Compound; Symmetry; System; Theory; Chemical shift of the core level [eV]; Initial-state shift [eV]; Screening contribution to the core-level shift [eV]
Ca2Pm3Tl4; P-3m1; Pm 3d core level, reference: fcc promethium, in space group 225; r²SCAN; 0.91; 0.87; 0.04
AgTmSe2; P212121, orthorhombic; XPS Tm 3d signal, reference: thulium, in space group 194; r²SCAN; 1.55; 0.25; 1.30